Computed values

Task: estimate the r²SCAN result for thortveitite (scandium disilicate).
Answer: lowest optical phonon at the zone centre (negative if imaginary) 139.3 cm⁻¹, mean electronic relative permittivity 3.335 and long-wavelength refractive index (mean over directions) 1.826
Experimentally, it has a refractive index of 1.809 (thortveitite, single crystal, at 589 nm, greatest principal value).

Q: What does r²SCAN give for LiNaS (P4/nmm, no. 129)?
A: The shear modulus is 26 GPa and the Young's modulus is 64 GPa.

Q: What does r²SCAN give for Cu2NiPt8 (C2/m, no. 12)?
A: The plasma frequency is 3.17 eV, the rms Fermi velocity is 2.28 ×10⁵ m/s, the resistivity times mean free path is 13.6 ×10⁻¹⁶ Ω m², the lowest plasma frequency is 2.90 eV, the highest plasma frequency is 3.36 eV and the resistivity times mean free path along best axis is 11.7 ×10⁻¹⁶ Ω m².

Task: estimate the r²SCAN result for sodalite-type Al6Ca4O12Te.
Answer: energy above hull 0.0 meV/atom, cohesive energy 6.09 eV/atom, density 2.77 g/cm³ and formation energy with spin-orbit coupling -3.209 eV/atom

Task: estimate the r2SCAN with HSE06 band edges result for a vacancy on the Zn sublattice (V_Zn) in defect chalcopyrite zinc aluminum selenide.
Answer: unpaired electrons (charge -1) 1 and unpaired electrons (charge -2) 0.00

Task: estimate the r²SCAN result for Ca2S4U (Pbam, no. 55).
Answer: nearest neighbours (U–S) 2.67 Å and nearest neighbours (Ca–S) 2.86 Å

Task: estimate the r²SCAN result for AgCuP2Sr2 (P-6m2, no. 187).
Answer: electrons per atom (filled shells, Cu 3d) 9.8, band centre from the valence band top (filled shells, Cu 3d) -3.45 eV, electrons per atom (filled shells, Ag 4d) 9.8, band centre from the valence band top (filled shells, Ag 4d) -5.85 eV, electrons per atom (filled shells, P 3p) 4.7 and band centre from the valence band top (filled shells, P 3p) -3.17 eV

Task: estimate the r²SCAN result for the (001) face of GeKS4Tb (P21, no. 4).
Answer: surface energy 0.2 J/m2

Task: estimate the r²SCAN result for FeRuSi2Y (I-4m2, no. 119) (remark: metallic, and in good metals electrons carry most of the heat).
Answer: bulk over shear modulus 2.02, longitudinal sound speed 6.25 km/s, transverse sound speed 3.41 km/s, mean sound speed 3.80 km/s, Debye temperature 450 K and minimum lattice thermal conductivity 1.1 W/(m K)

Q: What does HSE give for strontium orthoplumbate (I4/mmm, no. 139) (on the lattice of Sr2GeO4)?
A: The mean distance to the nearest neighbour is 2.064 Å and the mean distance from the Pb site to its 6 nearest neighbours is 1.984 Å.

Q: What does r²SCAN give for N6Ta3Y (P21/m, no. 11)?
A: The density is 10.75 g/cm³, the energy above competing phases is 133 meV/atom and the cohesive energy is 6.98 eV/atom.

Q: What does r²SCAN give for Al2Ca3Co5Si5 (Imm2, no. 44)?
A: The bulk modulus is 106 GPa.

Task: estimate the r²SCAN result for Zn0.63Hf0.28Ga0.09Ox glass (remark: a learned potential made the glass).
Answer: static dielectric constant 14.771

Q: What does HSE give for Ra2BiCmO6 (C2/m, no. 12)?
A: The theoretical least direct gap is 2.45 eV.

Task: estimate the HSE result for SrZnPdGe2 (I-4m2) (on the lattice of SrMgPdGe2).
Answer: theoretical band gap 0.0 eV

Q: What does HSE12s give for Au substituting for Ag in Ru6CoAg (P4/mmm) (1 in 4)?
A: The density of states within about 0.4 eV of the Fermi level is 0.827 states/eV per atom.